r2SCAN meta-GGA run on Zr2ZnAs (Amm2) finished: mean Bader charge (Zr) = 1.30 e, mean Bader charge (Zn) = -0.98 e, mean Bader charge (As) = -1.63 e
r2SCAN meta-GGA run on BaAl2SiS6 (P1) finished: mean Bader charge (Ba) = 1.60 e, mean Bader charge (Al) = 2.34 e, mean Bader charge (Si) = 2.70 e, mean Bader charge (S) = -1.50 e
r2SCAN meta-GGA run on Sr4MnN4 (P-1) finished: mean Bader charge (Sr) = 1.33 e, mean Bader charge (Mn) = 1.53 e, mean Bader charge (N) = -1.65 e
r2SCAN meta-GGA run on tetragonal Ti2Co2Pd (P4/mbm, No. 127) finished: mean Bader charge (Ti) = 1.39 e, mean Bader charge (Co) = -0.94 e, mean Bader charge (Pd) = -0.90 e
r2SCAN+rVV10 run on monoclinic C6H3Ag2ClO4S (P21/c, No. 14) finished: mean Bader charge (Ag) = 0.70 e, mean Bader charge (H) = 0.10 e, mean Bader charge (C) = 0.09 e, mean Bader charge (O) = -1.33 e, mean Bader charge (S) = 3.32 e, mean Bader charge (Cl) = -0.27 e
r2SCAN+rVV10 run on monoclinic C6H10Cl4N2Pt (P21/c, No. 14) finished: mean Bader charge (N) = -1.33 e, mean Bader charge (H) = 0.08 e, mean Bader charge (Pt) = 1.32 e, mean Bader charge (C) = 0.37 e, mean Bader charge (Cl) = -0.42 e
r2SCAN+rVV10 run on Tl2AgBiBr6 (P21/c) finished: mean Bader charge (Tl) = 0.71 e, mean Bader charge (Ag) = 0.56 e, mean Bader charge (Bi) = 1.49 e, mean Bader charge (Br) = -0.58 e
r2SCAN+rVV10 run on triclinic C17H18FeO (P1, No. 1) finished: mean Bader charge (Fe) = 0.83 e, mean Bader charge (H) = 0.06 e, mean Bader charge (C) = -0.04 e, mean Bader charge (O) = -1.22 e
r2SCAN meta-GGA run on MgCo3In2 (P4/mmm) finished: mean Bader charge (Mg) = 1.57 e, mean Bader charge (Co) = -0.63 e, mean Bader charge (In) = 0.15 e
r2SCAN meta-GGA run on monoclinic Cu2WO5 (C2/m, No. 12) finished: mean Bader charge (Cu) = 1.25 e, mean Bader charge (W) = 2.93 e, mean Bader charge (O) = -1.09 e
r2SCAN+rVV10 run on orthorhombic Rb2CdI2Cl2 (Ama2, No. 40) finished: mean Bader charge (Rb) = 0.85 e, mean Bader charge (Cd) = 0.97 e, mean Bader charge (I) = -0.61 e, mean Bader charge (Cl) = -0.73 e
r2SCAN meta-GGA run on Ti3Ru2Sn3 (P-62m) finished: mean Bader charge (Ti) = 1.34 e, mean Bader charge (Ru) = -1.42 e, mean Bader charge (Sn) = -0.39 e